compound	symmetry	system	theory	remark	calculated energy gap [eV]
Na<sub>2</sub>UO<sub>4</sub>	P4/mmm	-	HSE06 hybrid DFT	-	3.82
AgCoPO<sub>4</sub>	P-1	-	HSE06 hybrid DFT	-	3.49
La<sub>2</sub>BiInO<sub>7</sub>	Imma	-	r2SCAN meta-GGA	-	1.37
ordered Ga<sub>0.6</sub>Al<sub>0.4</sub>As<sub>0.4</sub>Sb<sub>0.6</sub>	I-4m2	(100) face, t<sub>film</sub> = 8.4 Å	HSE06 hybrid DFT	doubtful: the cells may differ in a second way, such as a distortion that only some of them made, so their differences needn't come from the stated change	1.29